DFT results

We ran r2SCAN+rVV10 on trigonal GaGeSb (P$\bar{3}$m1, no. 164) (calculated at 300 K) and found that its cubic forces at classical thermal displacements percent of harmonic is 17, its four phonon percent of heat carrying phonons scattering is 13 and its tunnelling percent of conductivity is 0.00.
When CsAt2F (P4/mmm) is calculated with r2SCAN+rVV10 shifted to the HSE06 gap, the computed onset above band gap is 1.46 eV and the onset of direct absorption at 10 per μm is 3.36 eV.
We ran GGA-PBEsol on tetragonal Nb$_2$MoSe(0 0 1) surface (P4/nmm, no. 129) and found that its work function is 3.93 eV.
We ran GW (G0W0@r2SCAN) on triclinic C$_{16}$H$_{10}$O$_{10}$Zn$_2$ (P$\bar{1}$, no. 2) and found that its computed least direct gap is 4.63 eV, its quasiparticle weight at valence top is 0.79, its quasiparticle weight at conduction bottom is 0.80, its computed band gap with spin-orbit coupling is 4.63 eV and its computed least direct gap with spin-orbit coupling is 4.63 eV.
When the Fm$\bar{3}$m NdTe(100)/I4$_1$md TaP(001) interface, lattice match 4 is calculated with r2SCAN+rVV10, the shortest distance across is 3.13 Å and the contact potential is -1.68 eV.
When rhombohedral Ir$_2$CoAl$_4$ (R$\bar{3}$m, no. 166) is calculated with optPBE-vdW, the volume is 14.7 Å³ per atom.
We ran r²SCAN on La2Pt4ZnSb3 (P-4m2) and found that its field gradient Vzz (La) is -2.04 ×10²¹ V/m², its quadrupole coupling size (La) is 10.1 MHz, its highest NQR line (La) is 2.17 MHz, its field gradient Vzz (Zn) is 0.32 ×10²¹ V/m² and its field gradient's asymmetry (Zn) is 0.00.
When monoclinic CsNaZnS$_2$ (C2/c, no. 15) is calculated with MACE-MPA-0+D3(BJ) (machine-learned potential), the volume is 25.9 Å³ per atom.
We ran r²SCAN on rhombohedral CuMgS$_2$ (R3m, no. 160) and found that its formation energy is -0.85 eV per atom.
We ran r2SCAN+rVV10 on rhombohedral RbDySe$_2$ (R$\bar{3}$m, no. 166) (remark: 4f moments left out) and found that its magnetic moment is 0.00 μB per atom.
When monoclinic Cd$_4$Zn$_2$SeS$_3$Te$_2$ (C2, no. 5) is calculated with r2SCAN+D4, the formation energy is -0.72 eV per atom.
We ran r²SCAN on orthorhombic Au$_6$ZnSn$_2$ (Cmmm, no. 65) and found that its mean Bader charge (Au) is -0.37 e, its mean Bader charge (Zn) is 0.66 e and its mean Bader charge (Sn) is 0.79 e.